DFT results

When Cr2Y2O7 [C2/m] is calculated with r2SCAN+U shifted to the HSE06 gap, the direct absorption onset at α = 1 μm⁻¹ is 3.62 eV, the calculated energy difference ΔE (absorption onset minus band gap) is 0.05 eV, the direct absorption onset at α = 10 μm⁻¹ is 3.78 eV, the absorption coefficient at 589 nm from direct transitions is 0.00 per μm and the theoretical maximum power conversion efficiency of a 0.5 μm thick solar cell from direct absorption is 0.8 %.